DFT results

| Compound | Space group | Theory | ΔE_f [eV atom⁻¹] |
|---|---|---|---|
| rhombohedral AcPdI | R-3m, no. 166 | r2SCAN+rVV10 | -1.26 |
| hexagonal Ca₂PdCuP₂ | P-6m2, no. 187 | DFT-r2SCAN | -1.06 |